With r2SCAN, we obtain for GaPtY₂ (P2₁/m) a plasma frequency of 3.06 eV, an RMS Fermi velocity of 3.44 ×10⁵ m/s, a product of electrical resistivity ρ and carrier mean free path λ of 19.4 ×10⁻¹⁶ Ω m², a lowest free-carrier plasma energy of 2.55 eV, a maximum plasma energy ħω_p of 3.31 eV and a figure of merit ρλ along the optimal transport axis of 17.0 ×10⁻¹⁶ Ω m².

With r2SCAN, we obtain for Au₆InSc (C2/m) a reflectivity for light of wavelength 450 nm of 59 %, a reflectivity for light of wavelength 550 nm of 64 %, a reflectivity for light of wavelength 633 nm of 67 % and a reflectivity for light of wavelength 650 nm of 67 %.

Calculations on HfPtGe (Pnma) with rev-vdW-DF2 yield an E_form of -0.88 eV atom⁻¹.

Calculations on FeRhSnTi (F4̄3m) (double counting: fixed, bands: r2scan, kelvin: 600) with r2SCAN+DMFT at 600 K with a fixed double counting yield a smaller of the magnetic-ion shares of the valence and conduction band edge states in DMFT, taken as 0 when no gap exists or a wide band sets it of 0.00 %.

With r2SCAN, we obtain for Al₄O₁₅Sr₆Y₂ (C2) a minimum Al–O interatomic distance of 1.73 Å, a minimum Y–O interatomic distance of 2.21 Å and a minimum Sr–O interatomic distance of 2.36 Å.

With r2SCAN, we obtain for Fe₃Ge₂V₂ (R3m) a specific heat at constant volume at 298 K of 0.373 J/(g K).

Calculations on Pt substituting for Ru (PtRu) (site 5 of 5) in IrRu (Cm) (sublattice concentration 1/15) with MACE-MPA-0 (machine-learned potential) yield a substitutional energy of 0.28 eV.

With r2SCAN, we obtain for La₇Rh₃ (P6₃mc) a plasma frequency along the a axis of 1.7 eV and a c-axis plasma frequency of 2.2 eV.

With r2SCAN+rVV10, we obtain for Mo₃Se₈V (P6̄m2) an average on-site force constant of V of 219 N/m, an average on-site force constant of Mo of 346 N/m and an average on-site force constant of Se of 177 N/m.

Calculations on Al₂GdZn₂ (I4/mmm) with HSE06 yield a polycrystalline shear wave velocity of 2.961 km/s and a θ_D from elastic constants of 367.6 K.

Calculations on FeAl10Mo9O30 (P1) with r2SCAN+U yield an E_form of -2.56 eV atom⁻¹.

With r2SCAN+rVV10, we obtain for Cd₃SSe₂ (Cc) an E above hull of 3 meV atom⁻¹, a cohesive energy (E_coh) of 2.82 eV atom⁻¹ and a crystal density of 5.36 g/cm³.

Calculations on Ag₂Nb₃S₆Te (Amm2) with r2SCAN yield an imaginary part of the interband dielectric function at 3 eV of 13 and an imaginary part of the interband dielectric function at 5 eV of 13.

With MS1, we obtain for phosphorus oxybromide (Aem2) a conduction-band effective mass of 1.45 m_0.

Calculations on Br₈Rb₂Sn₃ (C2/m) with r2SCAN+rVV10 yield a conduction-band density-of-states effective mass of 0.65 m_0, a 300 K effective density of conduction-band states N_C of 1.3e+19 cm^-3, an E_CB2 − E_CB1 of 0.59 eV, a m_h* of 4.5 m_0, a hole DOS effective mass of 10 m_0 and an effective density of states in the valence band at 300 K of 8e+20 cm^-3.

With r2SCAN+rVV10 with HSE06 band edges, we obtain for H at an interstitial site (Hᵢ) in Rb₂Se₂ (P6̄2m) (under the most favorable growth conditions for the defect) (remark: further charges may be stable) a formation energy in the +1 charge state with the Fermi level at the valence band maximum of 0.93 eV, a formation energy in the 0 charge state with the Fermi level at the valence band maximum of 0.90 eV and a formation energy in the -1 charge state with the Fermi level at the valence band maximum of 1.87 eV.

With r2SCAN, we obtain for Ge₂La₃Pd₇ (I4/mmm) an imaginary part of the interband dielectric function at 0.5 eV of 54, an imaginary part of the interband dielectric function at 0.75 eV of 21, an imaginary part of the interband dielectric function at 1 eV of 15, an imaginary part of the interband dielectric function at 1.25 eV of 18, an imaginary part of the interband dielectric function at 1.5 eV of 19 and an imaginary part of the interband dielectric function at 2 eV of 17.

Calculations on the (11-21) surface of La3Mg3Ni2Ga (P-62m) (no spin) with PBEsol yield a specific surface energy of 0.98 J/m2.

Calculations on Al₃Rh₂Ru (P3̄m1) with HISS yield a mean atomic volume of 12.9 Å3/atom.

With LDA, we obtain for the (101) surface of Au₃Hf₂ (P4/nmm) (10.2 Å slab) (remark: doubtful: it includes the strain energy of another functional's geometry) a specific surface energy of 2.38 J/m2.

Calculations on ordered Ba₁.₅Sr₀.₅MgS₃ (Cm) with r2SCAN yield a lowest optical phonon frequency at Γ (imaginary shown as negative) of 58.64 cm-1, an average electronic part of the relative permittivity of 4.584 and a direction-averaged n(0) of 2.141.

Calculations on K₃PmSe₆Sm₂ (C2/m) with r2SCAN+rVV10 yield an effective mass of holes in the b direction of 0.52 m_0, a m_h* (∥ a) of 0.53 m_0 and an effective mass of holes along c* of 2.7 m_0.

Calculations on HoNiSn (Pnma) with r2SCAN yield a Ho 5d partial density of states at the Fermi level per eV per Ho atom of 0.55, a Ni 3d partial density of states at the Fermi level per eV per Ni atom of 0.50, a Sn 5s partial density of states at the Fermi level per eV per Sn atom of 0.021 and a Sn 5p partial density of states at the Fermi level per eV per Sn atom of 0.38.

With r2SCAN+U, we obtain for Ca2MnGeO6 (P21/c) (at 300 K) a κ_L along a of 7.4 W/(m·K), a b-direction phonon thermal conductivity k_ph of 7.5 W/(m·K) and a κ_L along c of 7.9 W/(m·K).